Calculated properties

At the PBEsol level, CrMo₃W₂ [Amm2] shows a cell volume V (Z = 2) of 177.8 Å³.
At the WC level, Hg2Mg3S4Se [R3m] shows a cell volume V (hexagonal axes) of 750.7 Å³ and a number of formula units Z of 3.
At the r2SCAN level, Sc2Zr2Pt3Cu [Pn-3m] shows a cell volume V (Z = 2) of 287.7 Å³.
At the rVV10 level, PbPtS₂Se [C2/m] shows a cell volume V (20 atoms) of 524.9 Å³.
At the PET-OMat-S (machine-learned potential) level, ordered TaSi₀.₅Ge₁.₅ [Amm2] shows a cell volume V (12 atoms) of 192.6 Å³.
At the HSE06 level, Li6Mn2O5F3 [Cc] shows a cell volume V (Z = 4) of 540.8 Å³ and a volume per atom of 8.450 Å³.
According to WC, Al₂AsBP₂ [P3m1] has a cell volume V (6 atoms) of 109.5 Å³ and a volume per atom of 18.25 Å³.
At the PBE level, CdZn3Te4 [P-43m] shows a cell volume V of 250.7 Å³ and a number of atoms in the cell of 8.
According to LDA, C₃GeSi₃Sn [Cm] has a cell volume V (16 atoms) of 213.9 Å³.
At the PBE0 level, β-CdO₃Te shows a cell volume V of 1222 Å³ and a number of atoms in the cell of 80.
At the PBEsol level, Pb₃SSeTe [I4mm] shows a cell volume V (Z = 2) of 352.8 Å³ and a volume per atom of 29.40 Å³.
At the PET-OMAD-S (machine-learned potential) level, Ni2Al [P-3m1] shows a cell volume V (Z = 2) of 67.16 Å³ and a volume per atom of 11.19 Å³.